We ran r²SCAN+rVV10 shifted to the HSE06 gap on RbTlPuCl6 (rubidium thallium plutonium chloride) (P-31c, trigonal) and found that its refractive index at 589 nm (E ⊥ c) is 1.92 and its index of refraction for c-polarized light (589 nm) is 1.85.

When tetragonal YSi2(001) on ZnSe(100) is calculated with r²SCAN+rVV10 (remark: this method failed a lab check: work of separation), the ideal work of separation is 1.43 J/m^2.

When Ba3Fe2PdO9 (P-3m1) is calculated with r²SCAN+U (remark: metallic, and in good metals electrons carry most of the heat), the K/G is 1.69, the longitudinal wave speed cL is 6.11 km s⁻¹, the vt is 3.51 km s⁻¹, the average elastic wave velocity vm is 3.90 km s⁻¹, the T_Debye is 497 K and the theoretical minimum κL is 1.3 W/m-K.

When Ac(OH)S (P3m1, trigonal) is calculated with r²SCAN, the main component Vzz of the EFG tensor at Ac is 46.4 ×10²¹ V/m², the ηQ(Ac) is 0.00, the main component Vzz of the EFG tensor at O is 12.0 ×10²¹ V/m², the ηQ(O) is 0.00, the magnitude of e²qQ/h at the O site is 7.43 MHz and the position of the highest-frequency peak in the oxygen NQR spectrum is 2.23 MHz.